Simulation summary

CaGe3Te4 (space group R3m) by r2SCAN+rVV10 -> magnetic moment per formula unit 0.00 μB
SrPtBi (space group P-6m2, #187) by r2SCAN+rVV10 -> total spin moment 0.00 μB per formula unit
MnNi6Ga (space group P4/mmm, #123) by r2SCAN -> net moment per formula unit 6.51 μB
Cs3GdI6 (space group R-3c, #167) by PBE -> total magnetic moment 7.0 μB per formula unit
ZnAlBO4 (space group Pnma) by r2SCAN -> net magnetic moment 0.00 μB per formula unit
PdS2 (space group Pbca, #61) by HSE06 -> total spin moment per formula unit 0.00 μB
BaLaBiMnO6 (space group P21) by r2SCAN+U -> magnetic moment per formula unit 0.00 μB
rosiaite-type NiSb2O6 (space group P-31m, #162) by PBEsol (remark: other calculations of this phase find no net moment) -> net moment per formula unit 2.00 μB
PtSiS (space group Pc) by r2SCAN -> total spin moment 0.00 μB per formula unit
MoTlF6 (space group R-3, #148) by HSE06 (remark: another spin order may be lower) -> magnetic moment 1.00 μB per formula unit
Ti3WRu3 (space group R-3, #148) by r2SCAN -> net moment per formula unit 0.00 μB
CaNd2Ni4Ga2 (space group C2/m, #12) by r2SCAN (remark: another spin order may be lower) -> net moment per formula unit 6.70 μB
Zr3Ru3P2S (space group P-62m) by PBE -> total magnetic moment per formula unit 0.00 μB
NpRh2Ge2 (space group I4/mmm) by LDA+SOC -> total spin moment per formula unit 3.34 μB
Cd4TeS3 (space group R3m) by r2SCAN+rVV10 -> total magnetic moment 0.00 μB/formula unit
IrN2 (space group P21/c) by r2SCAN+rVV10 -> magnetic moment 0.00 μB per formula unit
Ca2LaIr (space group Pnma, #62) by r2SCAN -> net moment per formula unit 0.00 μB
Mg8Pt3Ni3Si2 (space group R32, #155) by PBE -> magnetic moment 0.00 μB/formula unit
Rb4NaLu3Ta2O12 (space group P21212) by r2SCANh -> net magnetic moment 0.00 μB per formula unit
RhCoNi2Al4 (space group Amm2) by OFR2 (remark: another spin order may be lower) -> total magnetic moment per formula unit 0.76 μB
NaLi2MoO4 (space group P-42c, #112) by LAK (remark: another spin order may be lower) -> magnetic moment 1.00 μB/formula unit
Cr2AlC (space group C2/m, #12) by HSE06 (remark: another spin order may be lower) -> net magnetic moment per formula unit 5.61 μB
CoLa2MnO6 (space group R-3, #148) by PBEsol -> net moment 5.99 μB/formula unit
CrNi14Sb (space group P4/mmm, #123) by r2SCAN -> magnetic moment 4.59 μB/formula unit